{"formula": "ZnWF₆", "sg": "#149", "xc": "PBEsol", "volume of the conventional unit cell [Å³]": 100.2, "number of atoms in the cell": 8}
{"formula": "KTaSiO₅", "sg": "#33", "xc": "r²SCAN", "volume of the conventional unit cell (Z = 8) [Å³]": 938.9}
{"formula": "HfSnO₄", "sg": "#141", "xc": "PBEsol", "cell volume (Z = 4) [Å³]": 308.2, "volume per atom [Å³]": 12.84}
{"formula": "BaCuSi", "sg": "P63/mmc", "xc": "r²SCAN", "volume of the conventional unit cell (6 atoms) [Å³]": 150.8}
{"formula": "Ba₂Cu₃O₅", "sg": "#65", "xc": "vdW-DF-cx", "volume of the unit cell (Z = 2) [Å³]": 300.1, "volume per atom [Å³]": 15.01}
{"formula": "GaBAsSb", "sg": "#156", "xc": "r²SCAN", "unit cell volume [Å³]": 248.7, "number of formula units Z": 3}
{"formula": "ordered Na₀.₇₅Li₀.₂₅RuO₂", "sg": "#12", "xc": "r²SCAN", "cell volume V (32 atoms) [Å³]": 305.9}
{"formula": "Li₂BaPt", "sg": "#59", "xc": "r²SCAN", "conventional cell volume (8 atoms) [Å³]": 186.4}
{"formula": "Hf₄Pt₃NiGe₄", "sg": "#160", "xc": "MACE-MPA-0 (machine-learned potential)", "unit cell volume (hexagonal axes, 36 atoms) [Å³]": 680.6}
{"formula": "SbI₃", "sg": "#148", "xc": "HSE06+D3", "unit cell volume (hexagonal axes, Z = 6) [Å³]": 928.1, "volume per atom [Å³]": 38.67}
{"formula": "In₂GeS", "sg": "#122", "xc": "OFR2", "conventional cell volume (16 atoms) [Å³]": 435.4}
{"formula": "LaCo4Si", "sg": "Cmmm", "xc": "r²SCAN", "unit cell volume (Z = 2) [Å³]": 176.9}